Simulation summary

Task: estimate the r2SCAN result for half-Heusler niobium iron antimonide.
Answer: cell volume V (Z = 4) 208.0 Å³